Simulation summary

I-42d AgInS2(110) on P4mm BaTiO3(110)
functional: r2SCAN+rVV10
work of separation: 1.21 J/m^2
shortest interatomic distance across the interface: 2.20 Å
interfacial dipole energy: 1.25 eV